{"compound": "orthorhombic SSeSn", "space_group": "I2_12_12_1", "method": "r²SCAN", "unit cell volume (Z = 4) [Å³]": 369.6}
{"compound": "cubic Al2MgNi", "space_group": "Fm-3m", "method": "GGA-PBE", "conventional cell volume [Å³]": 235.7, "number of atoms in the cell": 16}
{"compound": "monoclinic Cd2MgS4Zn", "space_group": "Cm", "method": "GGA-PBEsol", "conventional cell volume [Å³]": 362.9, "number of atoms in the cell": 16, "volume per atom [Å³]": 22.68}
{"compound": "pyrochlore O7Sn2Ta2", "method": "SCAN", "volume of the unit cell [Å³]": 1193, "number of atoms in the cell": 88}
{"compound": "monoclinic AgGaO8Se2", "space_group": "C2/m", "method": "GGA-PBEsol", "cell volume V (Z = 2) [Å³]": 323.7}
{"compound": "tetragonal RuTa2", "space_group": "I4/mmm", "method": "r²SCAN", "cell volume (Z = 2) [Å³]": 98.80}
{"compound": "monoclinic Br4Li2Pb", "space_group": "C2/m", "method": "r²SCAN", "unit cell volume [Å³]": 427.0, "number of atoms in the cell": 14}
{"compound": "tetragonal CaPt3Sc2", "space_group": "P4/mmm", "method": "r²SCAN", "conventional cell volume [Å³]": 112.9, "number of formula units Z": 1}
{"compound": "cubic CdCr4Se8", "space_group": "F-43m", "method": "r²SCAN", "unit cell volume (Z = 4) [Å³]": 1166}
{"compound": "orthorhombic MoS3", "space_group": "Pnma", "method": "rev-vdW-DF2", "cell volume (Z = 4) [Å³]": 381.9, "volume per atom [Å³]": 23.87}
{"compound": "hexagonal LiPuSb", "space_group": "P6_3/mmc", "method": "GGA-PBE", "volume of the conventional unit cell [Å³]": 141.0, "number of atoms in the cell": 6, "volume per atom [Å³]": 23.50}
{"compound": "monoclinic GeN4SiZn2", "space_group": "Pm", "method": "SG4", "unit-cell volume (8 atoms) [Å³]": 87.52}